| Compound | Space group | Case | Method | Remark | Result |
|---|---|---|---|---|---|
| thallium silver plutonium chloride TlAgPuCl6 | P-31c, trigonal | - | r²SCAN+rVV10 | - | magnitude of ms(Pu) with SOC 3.70 Bohr magnetons |
| ordered Mg0.75Cd0.125Zn0.125O | P4/mmm, tetragonal | - | r2SCAN | - | ab-plane effective electron mass 0.33 m0; electron effective mass along [001] 0.37 m0 |
| strontium phosphide SrP3 | C2/m, monoclinic | - | r²SCAN + SOC | The undoped crystal's own electrons and holes change the coefficient by 10 μV/K or more up to 10¹⁸ per cm³ at 600 K and up to 10¹⁹ at 900 K, and the second set's often at heavier doping and lower temperature too. Those values, of which some even have their sign reversed, hang on the gap, and on giving electrons and holes the same relaxation time. r2SCAN usually makes a gap too narrow. HSE06 gives these bands a gap of 0.96 eV | Seebeck coefficient at zero doping and T = 300 K -157 uV/K; Seebeck coefficient at zero doping and T = 600 K -110 uV/K; Seebeck coefficient at zero doping and T = 900 K -97 uV/K |
| GeCl4 | C2/c, monoclinic | under 3 GPa | rVV10 | without LO-TO splitting | highest phonon wavenumber at q = 0 (without LO–TO splitting) 433 cm-1 |
| cubic ZrOS | - | N_O defect | HSE06 | - | (0/1-) defect level above the top of the valence band 0.76 eV; (0/1-) defect level below the bottom of the conduction band 2.78 eV |
| intermetallic SrMgAg5 | I-4m2, tetragonal | - | r2SCAN | - | crystallographic density Dx 7.471 g/cm³; average nearest-neighbor distance 2.841 Å; a-axis lattice constant 7.266 Å; cell parameter along the c axis 5.484 Å; average Ag-site bond length (first coordination sphere) 3.014 Å |
| LaNi2BiAs | P4/nmm | - | r2SCAN | - | interband contribution to ε2 at 3 eV 9.8; interband contribution to ε2 at 5 eV 9.7 |
| Nb6ZnSn | Cmmm | - | r2SCAN | - | maximum ρλ over the transport axes 20.3 ×10⁻¹⁶ Ω m² |
| NH5VSe2O7 | P2_1/m, monoclinic | - | r²SCAN+U | - | elastic constant C11 37.2 GPa; elastic constant C12 27.0 GPa; elastic constant C13 21.2 GPa; elastic constant C22 148 GPa; elastic constant C23 27.5 GPa; elastic constant C33 87.7 GPa |
| Ti3FeCu2Al3 | P-62m | - | r2SCAN | - | 3d-projected local density of states at the Fermi level per eV per titanium atom 0.96; 3d-projected local density of states at the Fermi level per eV per iron atom 0.25; 3d-projected local density of states at the Fermi level per eV per copper atom 0.17; 3p-projected local density of states at the Fermi level per eV per aluminum atom 0.27 |
| copper molybdenum selenide Cu2MoSe4 | I-42m, tetragonal | - | HSE06 + SOC | - | intrinsic Seebeck coefficient at 900 K with DOS scattering 664 uV/K |
| ScMnPt2 | P4/mmm | - | r2SCAN | - | theoretical bandgap 0.0 eV |
| ordered Ge0.5Si0.5O2 | P3_121, trigonal | Al_Si defect | HSE06 | further charges may be stable | (0/1-) defect level above the top of the valence band 1.45 eV; (0/1-) defect level below the bottom of the conduction band 5.05 eV |
| Cu2HgSiTe2S2 | C2, monoclinic | holes | HSE06 + SOC | - | absolute Seebeck coefficient S(T = 600 K) at doping level N = 1e+18 cm⁻³ 522 uV/K; absolute Seebeck coefficient S(T = 600 K) at doping level N = 1e+19 cm⁻³ 330 uV/K; absolute Seebeck coefficient S(T = 600 K) at doping level N = 1e+20 cm⁻³ 180 uV/K; absolute Seebeck coefficient S(T = 600 K) at doping level N = 1e+21 cm⁻³ 108 uV/K |
| ordered Cd0.2Hg0.8Se0.8Te0.2 | Cm, monoclinic | - | MACE-MPA-0 (machine-learned potential) | - | Hill shear modulus 13.46 GPa; isotropic Young's modulus in the Voigt–Reuss–Hill (VRH) scheme 36.13 GPa; Poisson's ratio (Hill) 0.342; longitudinal sound velocity vl (polycrystalline) 2.826 km/s; aggregate shear-wave velocity VS 1.384 km/s; Debye temperature ΘD from the average sound velocity 145.6 K |
| Td-MoTe2/1L-phosphorene contact | - | - | r²SCAN+rVV10 with HSE06 band edges | this method failed a lab check: a barrier's change between two contacts, against spectra | Ec − EF at the interface 0.922 eV; EF − Ev at the interface 0.595 eV |